First-principles data

Ba3Ag2 in I4/mmm by anisotropic Eliashberg theory in PBEsol => superconducting temperature by anisotropic Eliashberg theory 0.6 K
Hg7Cd2Se in I-4m2 by the learned potential PET-MAD, at its own relaxed structure and not DFT's => volume, as a learned potential alone relaxes it 25.78 Å³ per atom, formation energy, as a learned potential alone relaxes it -0.084 eV per atom, energy above rivals, as a learned potential alone relaxes it 70 meV per atom